| formula | space group | method | result |
|---|---|---|---|
| K4CuZn3F12 | I4/mmm | r²SCAN+U | volume of the conventional unit cell 529.2 Å³; number of formula units Z 2 |
| PbCd2SnSe4 | Fmmm | r2SCAN meta-GGA | volume of the conventional unit cell 1643 Å³; number of atoms in the cell 64 |